compound & space group & method & result \\
\hline
ThAg$_2$P$_2$ & P-3m1, #164 & DFT-r2SCAN & mean net atomic charge of Th from Bader analysis 2.05 e; mean net atomic charge of Ag from Bader analysis 0.14 e; mean net atomic charge of P from Bader analysis -1.17 e \\
TmScO$_2$Se & P2$_1$/m, #11 & DFT-r2SCAN & mean net atomic charge of Tm from Bader analysis 2.11 e; mean net atomic charge of Sc from Bader analysis 2.03 e; mean net atomic charge of O from Bader analysis -1.38 e; mean net atomic charge of Se from Bader analysis -1.38 e \\